Ni3Fe2SnO8 (space group P2/m) / r2SCAN+U / unit cell volume (Z = 1): 154.0 Å³
CaGeSeO6 (space group P312) / r²SCAN / unit cell volume (Z = 1): 104.4 Å³
Cu12SbAs3 (space group R3c) / r²SCAN / unit cell volume (hexagonal axes): 1359 Å³ / number of formula units Z: 6
ordered WIn0.5Ga0.5O4 (space group Imm2) / HISS / unit cell volume (24 atoms): 266.1 Å³
LiGaGeO4 (space group Imma) / HSE / unit cell volume (Z = 4): 275.2 Å³ / volume per atom: 9.830 Å³
TaSbO4 (space group C2/c) / r²SCAN / unit cell volume: 316.8 Å³ / number of atoms in the cell: 24
LaGdIr6B4 (space group P6/mmm) / r²SCAN / unit cell volume: 164.2 Å³ / number of atoms in the cell: 12
ScPtB4 (space group Pbam) / r²SCAN / unit cell volume: 237.4 Å³ / number of atoms in the cell: 24
Lu3Pt2CoBi3 (space group Imm2) / PET-OMat-S (machine-learned potential) / unit cell volume: 425.2 Å³ / number of atoms in the cell: 18
Sr3Ta2O8 (space group R-3m) / SevenNet-0 (machine-learned potential) / unit cell volume (hexagonal axes): 637.1 Å³ / number of atoms in the cell: 39
Nb2VCuAu (space group I4mm) / r²SCAN / unit cell volume (Z = 2): 156.6 Å³
half-Heusler FeTiTe / r²SCAN / unit cell volume (12 atoms): 199.6 Å³ / volume per atom: 16.63 Å³